Calculated properties

With HSE06 hybrid DFT, we obtain for C₉H₁₁O₃N (P1) a theoretical least direct gap of 4.66 eV and a theoretical band gap with spin-orbit coupling of 4.64 eV. Calculations on Ba₃Mg₂Bi₂Sb₂ (C2/m) with r2SCAN+rVV10 yield an electrons per atom (filled shells, Sb 5s) of 1.8, a band centre from the Fermi level (filled shells, Sb 5s) of -8.87 eV, an electrons per atom (filled shells, Sb 5p) of 4.4 and a band centre from the Fermi level (filled shells, Sb 5p) of -2.01 eV.